DFT results

compound; symmetry; system; method; remark; result
orthorhombic arsenic anhydride; P2_12_12_1, No. 19; substitutional C impurity at the O site (C_O), site 4a at 0.21 0.22 0.25, in equilibrium with the phases into which the crystal would decompose; r2SCAN with HSE06 band edges; further charges may be stable; "formation energy with Fermi level at valence band top (charge 0) 4.71 eV; formation energy with Fermi level at valence band top (charge -1) 8.00 eV; formation energy with Fermi level at valence band top (charge -2) 10.96 eV"
tetragonal LaAg4Al2; I4/mmm, No. 139; -; r2SCAN; -; density of states within about 0.2 eV of the Fermi level 0.397 states/eV per atom